DFT results

When intermetallic Ti5Ta5Mo2 in #12 is calculated with DFT-r2SCAN, the unscreened plasma energy of free electrons is 3.82 eV, the least unscreened plasma energy over polarisations is 3.55 eV, the lowest plasmon is 10.23 eV, the plasmonic quality −ε1/ε2 at 633 nm is 0.28, the sunlight absorbed by an opaque piece is 36 % and the daylight through a 10 nm film is 29 %. When intermetallic ZrAlNi6 in #123 is calculated with DFT-r2SCAN, the formation energy is -0.40 eV/atom. When intermetallic LaPt2Zn2 in #139 is calculated with PBEsol + SOC, the phonon energy below which half of the resistivity at 77 K lies is 5.5 meV. Experimentally, CoPt (P4/mmm) has a band gap of 0 eV (metallic, no gap). We ran DFT-r2SCAN on intermetallic CoPt in #12 and found that its theoretical band gap is 0.00 eV. When CaMgGa in Pmmn is calculated with DFT-r2SCAN, the unscreened plasma energy of free electrons is 4.21 eV, the least unscreened plasma energy over polarisations is 1.59 eV, the lowest plasmon is 11.79 eV, the plasmonic quality −ε1/ε2 at 633 nm is 0.42, the sunlight absorbed by an opaque piece is 36 % and the daylight through a 10 nm film is 25 %. We ran DFT-r2SCAN on SrCa2Sn in Cmcm and found that its field gradient's asymmetry (Sr) is 0.36 and its field gradient's asymmetry (Ca) is 0.45. When interstitial O in La2ZnPdO6 in P21/c is calculated with r²SCAN with HSE06 band edges (remark: further charges may be stable), the zero phonon line (hole capture at charge -2) is 2.66 eV, the relaxation energy (hole capture at charge -2) is 1.11 eV, the mean phonon energy (hole capture at charge -2) is 45 meV, the lower bound on the Huang Rhys factor (hole capture at charge -2) is 24.7, the classical barrier to nonradiative capture (hole capture at charge -2) is 0.54 eV and the emission peak if radiative (hole capture at charge -2) is 1.55 eV. When scandium indium nitride (ScIn2N3) in #164 (under biaxial strain of -0.5% in the (0001) plane) is calculated with DFT-HSE06, the theoretical smallest direct gap is 2.247 eV. When Al2BaS2Se2 in #66 is calculated with r²SCAN+rVV10, the gap slope with pressure is -29.3 meV/GPa, the theoretical gap slope with log volume is 1.03 eV, the theoretical least direct gap slope with log volume is 1.03 eV and the hydrostatic bulk modulus is 35.0 GPa. We ran DFT-r2SCAN on intermetallic Nb2Ga in #140 and found that its bulk modulus is 179 GPa. We ran r²SCAN+rVV10 with HSE06 band edges on the point defect Al_i in ordered In0.2Al0.8Sb in #44 (Δμ at the growth limit of lowest defect ΔHf) and found that its formation energy with Fermi level at valence band top (charge +2) is 1.58 eV and its formation energy with Fermi level at valence band top (charge 0) is 3.39 eV. When strontium hafnium sulfide (SrHfS3) in #148 is calculated with DFT-HSE06, the theoretical least direct gap is 3.50 eV, the theoretical band gap with spin-orbit coupling is 3.33 eV and the theoretical least direct gap with spin-orbit coupling is 3.48 eV.